Calculated properties

Compound & Symmetry & Case & Method & Remark & Result \\
\hline
NbSbO4 & Pna21 & Ni on Nb's site & r2SCAN with HSE06 band edges & further charges may be stable & zero-phonon line for electron capture in charge state -2 2.90 eV; lattice relaxation energy for electron capture by the -2 charge state 0.51 eV; mean energy of the phonons coupled to electron capture by a center of charge -2 66 meV; lower bound on the Huang–Rhys factor S for electron capture in charge state -2 7.7; classical barrier for electron capture by multiphonon emission at a center of charge -2 2.81 eV; free-to-bound emission peak (radiative electron capture, initial q = -2) 2.39 eV \\
orthorhombic K2Rh3S4 & Fmmm & - & r2SCAN & - & m*h,a 1.4 mₑ; mh* along b 1.4 mₑ \\
orthorhombic CrOF & Pmmn & - & r2SCAN+rVV10 & - & exfoliation energy normalised by in-plane area 26.2 meV Å⁻²; exfoliation energy per unit area without the van der Waals term 8.4 meV Å⁻² \\
triclinic C16H12F6N2O2Pd & P-1 & - & r2SCAN+rVV10 & - & distance to the convex hull 287 meV/atom; cohesive energy 5.01 eV atom⁻¹; volumetric mass density 2.03 g/cm^3 \\
orthorhombic ZnNiPdO4 & Imma & - & r2SCAN+U & - & electron occupation of the 2p subshell per oxygen atom 5.1; barycentre of the filled part of the O 2p band referenced to the valence band edge Ev -4.22 eV \\
CrNi9Si2 & P4/mmm & - & r2SCAN & metallic, and in good metals electrons carry most of the heat & Pugh ratio (K/G) 2.13; longitudinal wave velocity 6.63 km s⁻¹; transverse elastic wave velocity vt 3.56 km s⁻¹; average speed of sound 3.98 km s⁻¹; Debye temperature 540 K; minimal lattice thermal conductivity (k_min) 1.6 W m-1 K-1 \\
rhombohedral HfNI & R-3m & - & HSE06+SOC & - & thermoelectric power of the undoped crystal parallel to the a axis at 900 K 134 μV/K; intrinsic Scc(900 K) 462 μV/K \\
rhombohedral ordered Mg0.2Cd0.8Se & R3m & - & r2SCAN & - & powder SHG coefficient 20.4 pm/V; maximum SHG coefficient d for parallel pump and harmonic polarizations 28.5 pm/V; Miller's delta 0.168 pm/V \\
triclinic C17H14BrNO4 & P-1 & - & r2SCAN+rVV10 shifted to the HSE06 gap & - & RI (long-wavelength limit) 1.83; electronic part of the relative permittivity (εel) 3.36; 589 nm refractive index 1.90; Δn (long-wavelength limit) 0.268; birefringence at a wavelength of 589 nm 0.312; Abbe coefficient 17 \\
Na2Cu2S3 & C2/m & - & r2SCAN & - & smallest sulfur–sulfur separation d_min 2.15 Å; nearest-neighbour Cu–S distance 2.29 Å; nearest-neighbour Na–S distance 2.77 Å \\
trigonal Mg3Cd2ZnS6 & P3m1 & - & PBEsol & - & frequency of the lowest Γ-point optical mode (negative values denote imaginary frequencies) 31.49 cm⁻¹; mean electronic dielectric constant ε∞ 5.089; orientation-averaged phonon thermal conductivity at 300 K 7.835 W m-1 K-1; basal-plane (⊥ c) lattice thermal conductivity at T = 300 K 9.828 W m-1 K-1; average κL at 300 K (isotopically pure) 8.082 W m-1 K-1; zero-frequency electronic refractive index (directional average) 2.256 \\
cubic K3Hg4F12 & Im-3 & - & r2SCAN & - & absorption cross section per particle volume (C_abs/V) for a small sphere immersed in water, 400 to 700 nm 1.6 μm²/μm³; absorption cross section per particle volume (C_abs/V) for a small sphere immersed in water, 700 to 1350 nm 3.8 μm²/μm³ \\
hexagonal Nb6FeAl2 & P-62m & - & r2SCAN & - & absorption cross section per particle volume (C_abs/V) for a small sphere immersed in water, 400 to 700 nm 11 μm²/μm³; absorption cross section per particle volume (C_abs/V) for a small sphere immersed in water, 700 to 1350 nm 3.9 μm²/μm³ \\
rhombohedral BaIr2Co & R3m & - & r2SCAN+rVV10 & - & E_form -0.10 eV atom⁻¹ \\
triclinic ZnTiO3 & P-1 & - & r2SCAN+SOC & - & spin-splitting energy ΔE (VB) 0.00 meV; valence-band linear Rashba/Dresselhaus spin-splitting coefficient 0.00 eV Å; spin-orbit-induced spin splitting in the conduction band 0.00 meV; coefficient α of the linear-in-k spin splitting in the conduction band 0.00 eV Å \\
luzonite-type In3GaAs4 & P-43m & (100) surface & r2SCAN+rVV10 & - & surface energy 0.91 J/m^2 \\
beta-Si3N4 & - & silicon-silicon pair (Si_N–Si_N) & PBE0 & - & transition level ε(2+/0) measured from the VBM 1.58 eV; transition level ε(0/2−) measured from the VBM 5.36 eV \\
rhombohedral Fe7Ga5Al19 & R3 & - & r2SCAN & - & volumetric mass density 4.82 g/cm^3; formation energy with respect to competing phases 22 meV/atom; cohesive energy 3.89 eV atom⁻¹ \\
Li4Co3Mn(PO4)4 & Pm & - & r2SCAN+U & - & principal EFG component Vzz at the Mn site 3.16 ×10²¹ V/m²; ηQ(Mn) 0.51; magnitude of the Mn quadrupole coupling constant 25.2 MHz; highest ν_NQR(Mn) 7.24 MHz \\
tetragonal Ba4SiP & P4/mmm & - & PBEsol & - & mean atomic volume 37.9 Å³/atom \\
hexagonal CaAuGa & P-6m2 & - & r2SCAN & - & C11 140 GPa; C12 67.4 GPa; C13 42.0 GPa; C33 57.7 GPa; C44 33.6 GPa \\
tetragonal Ni3Rh4Si & I4/mmm & - & r2SCAN+SOC & - & spin magnetization 0.25 T \\
Pb9TiO11 & P4 & - & r2SCAN+rVV10 shifted to the HSE06 gap & - & calculated optical absorption onset relative to Eg 0.67 eV; threshold energy for direct absorption of 10 per micrometer 3.70 eV; linear absorption coefficient (direct transitions, 589 nm) 0.00 per μm; limiting efficiency of a 0.5-micrometre-thick solar cell based on the direct absorption spectrum 5.0 % \\
hexagonal AgAu6Zn6 & P6/mmm & - & r2SCAN & - & bare intraband plasma frequency ħω_p 6.71 eV; lowest unscreened intraband plasma energy over electric-field directions 6.36 eV; −ε1/ε2 at 633 nm 1.1; solar absorptivity of the opaque material 23 %; fraction of daylight transmitted by a 10-nm-thick film 24 %; hyperbolic bandwidth 0.00 eV \\